Calculated properties

We ran PBEsol on Cu2ZnPbS2Se2 (space group Fmm2) and found that its calculated bandgap energy is 0.00 eV.

We ran r2SCAN+rVV10 on K₂CaZr(C₂O₄)₄·8H₂O (space group I4̄) and found that its absolute value of the nuclear quadrupole coupling constant of zirconium is 5.58 MHz and its frequency of the uppermost Zr NQR line is 1.68 MHz.

We ran r2SCAN with HSE06 band edges on the V_Ag defect in AgLa₃S₇Si (space group P6₃) and found that its zero-phonon line for electron capture in charge state 0 is 1.94 eV, its Franck–Condon shift for electron capture at charge 0 is 0.46 eV, its mean phonon energy ħω for electron capture at q = 0 is 23 meV, its classical electron capture barrier for charge state 0 is 1.18 eV, its emission maximum assuming radiative electron capture by a center of charge 0 is 1.48 eV and its emission bandwidth at 300 K for electron capture by a center of charge 0 is 0.38 eV.

When Cmcm ScGe(010) on I-42d ZnSnP2(110) is calculated with r2SCAN+rVV10 with HSE06 band edges (remark: this method failed a lab check: a barrier's change between two metals on one substrate), the n-SBH is 0.938 eV and the p-SBH is 0.779 eV.

When C₁₂H₁₆CoN₂O₈ (space group Imm2) is calculated with r2SCAN+rVV10, the electron m* (∥ c) is 3.5 m₀.

When the Te_Cd defect in BeCd₃Te₄ (space group P4̄3m) is calculated with r2SCAN+rVV10 with HSE06 band edges (remark: further charges may be stable), the (+2/+1) level relative to the valence band maximum is 0.23 eV, the (+2/+1) level's depth below the conduction band minimum is 1.87 eV, the (+1/0) level relative to the valence band maximum is 0.49 eV, the (+1/0) level's depth below the conduction band minimum is 1.61 eV, the (0/−2) level relative to the valence band maximum is 1.34 eV and the (0/−2) level's depth below the conduction band minimum is 0.76 eV.

When ordered Ba₀.₅Sr₂.₅Bi₂ (space group C2/m) is calculated with r2SCAN+rVV10, the D(EF) with spin-orbit interaction is 0.04 per eV per atom.

We ran r2SCAN on ordered Hf₀.₂₅Zr₀.₇₅P (space group Pm3̄m) and found that its Hf-site Vzz is 0.00 ×10²¹ V/m², its Zr-site Vzz is -0.22 ×10²¹ V/m², its EFG asymmetry (Zr) is 0.00, its absolute value of the nuclear quadrupole coupling constant of zirconium is 0.944 MHz and its frequency of the uppermost Zr NQR line is 0.283 MHz.

When Pt₂Sc₂Zn₃ (space group C2/m) is calculated with r2SCAN, the ε2 at 0.5 eV excluding the intraband (Drude) term is 83, the ε2 at 0.75 eV excluding the intraband (Drude) term is 55, the ε2 at 1 eV excluding the intraband (Drude) term is 35, the ε2 at 1.25 eV excluding the intraband (Drude) term is 28, the ε2 at 1.5 eV excluding the intraband (Drude) term is 21 and the ε2 at 2 eV excluding the intraband (Drude) term is 15.

We ran HSE06 on MgMnO2 (space group Fd-3m) and found that its largest magnitude of the magnetisation integrated over one Mn-centred atomic sphere is 4.25 μB.

We ran r2SCAN on Cr₂FePt₉ (space group P4/mmm) and found that its modulus of rigidity (G) is 94.6 GPa, its elastic modulus (E) is 251 GPa, its lateral contraction ratio ν is 0.33, its ρ is 17.9 g/cm³, its modulus of hydrostatic compression is 243 GPa and its elastic anisotropy index Aᵁ is 0.21.

When F₂OPu₂S (space group P4̄m2) is calculated with PBEsol, the magnetic moment is 1.67 μ_B/atom.

When BMg₃N₃ (space group P4/mmm) (-2.4% uniaxial strain along [110]) is calculated with PET-OMat-S (machine-learned potential), the energy difference ΔE with respect to the unstrained lattice is 2.646 meV/atom and the uniaxial stress (tension positive) is -3.332 GPa.

When Al₂BGaInP₅ (space group Cm) is calculated with PBEsol (remark: doubtful: the gap is so narrow that the bands may be inverted), the orientationally averaged effective hole mass (harmonic average) is 0.290 m₀.

We ran r2SCAN on Ir₄P₄Pu₃ (space group Immm) and found that its atomic volume is 17.6 Å3/atom.

We ran r2SCAN+rVV10 shifted to the HSE06 gap on KNa2SbSe4 (space group I-42m) and found that its refractive index perpendicular to the c axis at 589 nm is 2.35 and its refractive index nc at 589 nm is 2.29.

When BiOSe₂Te (space group P4/nmm) is calculated with r2SCAN, the ρ is 7.36 g/cm³.

We ran Meep, on r2SCAN on CaO₄Pd₂ (space group I4₁/a) and found that its WGP extinction ratio at 248 nm is 13.9 dB and its WGP transmission T (λ = 248 nm) is 41 %.

We ran r2SCAN on Ga₂GePd₈ (space group Immm) and found that its real dielectric function ε1(633 nm) is -7.5 and its absorptive part ε2 of the complex permittivity for 633 nm light is 21.

When ZrRh4Zn3 (space group R-3m) is calculated with r2SCAN, the real dielectric function ε1(633 nm) is 2.8 and the absorptive part ε2 of the complex permittivity for 633 nm light is 22.

We ran r2SCAN on Fe₁₇N₃Tb₂ (space group R3̄m) and found that its partial DOS of Tb 5d states at EF per eV and Tb atom is 0.32, its partial DOS of Fe 3d states at EF per eV and Fe atom is 0.34 and its partial DOS of N 2p states at EF per eV and N atom is 0.26.

When the K_Ba defect in Ba₂FO₃Sc (space group I4mm) (site 2a at 0 0 0) is calculated with r2SCAN with HSE06 band edges (remark: further charges may be stable), the (0/−1) level relative to the valence band maximum is 0.67 eV and the (0/−1) level's depth below the conduction band minimum is 4.37 eV.

We ran r2SCAN+rVV10 on Ba3GdLuS6 (space group R-3c) and found that its 5p orbital population per Ba atom (occupied states) is 6.0, its occupied Ba 5p band center relative to the valence band maximum is -11.84 eV, its 5d orbital population per Gd atom (occupied states) is 1.8, its 4f orbital population per Gd atom (occupied states) is 7.1, its occupied Gd 4f band center relative to the valence band maximum is -4.00 eV and its 5d orbital population per Lu atom (occupied states) is 2.0.

We ran r2SCAN on V3Co3Ga2 (space group R3m) and found that its avg. Bader charge (V) is 0.77 e, its avg. Bader charge (Co) is -0.65 e and its avg. Bader charge (Ga) is -0.19 e.

We ran r2SCAN+rVV10 on C₁₁H₁₈N₂O₃S₂ (space group P1̄) and found that its NN H–N separation is 1.03 angstrom, its NN C–H separation is 1.09 angstrom, its NN C–O separation is 1.21 angstrom, its NN C–N separation is 1.34 angstrom and its NN C–S separation is 1.67 angstrom.

When C₂₂H₁₉NOSe (space group P1) is calculated with r2SCAN+rVV10, the stiffness coefficient c24 is -3.2 GPa, the stiffness coefficient c25 is 0.4 GPa, the stiffness coefficient c26 is 1.4 GPa, the stiffness coefficient c34 is -0.8 GPa, the stiffness coefficient c35 is -0.4 GPa and the stiffness coefficient c36 is 0.0 GPa.

We ran r2SCAN+rVV10 on BrOYb (space group P4/nmm) and found that its magnetic moment is 0.33 μ_B/atom.

We ran r2SCAN on amorphous Al₀.₇₂Si₀.₂₈O₀.₈₂N₀.₅₅ (remark: a learned potential made the glass) and found that its DC dielectric constant is 8.324.

We ran r2SCAN on NiSn₃Sr (space group Cmmm) and found that its average Bader volume of Sr is 19.6 Å^3, its average Bader volume of Ni is 17.8 Å^3 and its average Bader volume of Sn is 29.4 Å^3.

We ran r2SCAN on Ta2Ge (space group I4/mcm) (on the lattice of Hf2Ge) and found that its (ρλ)_c is 11.58 10⁻¹⁶ Ω m².

We ran r2SCAN+rVV10 on the (100) surface plane of Cu₄Te₄Ti (space group P4̄3m) (remark: may be polar) and found that its surface energy σ is 1.09 J/m^2.

When Rb2SeCl6 (space group Fm-3m) is calculated with r2SCAN+rVV10 shifted to the HSE06 gap, the absorption threshold for vertical transitions at α = 10 μm⁻¹ is 3.47 eV, the direct absorption coefficient at 589 nm is 0.00 per μm and the theoretical maximum power conversion efficiency of a 0.5 μm thick solar cell from direct absorption is 1.6 %.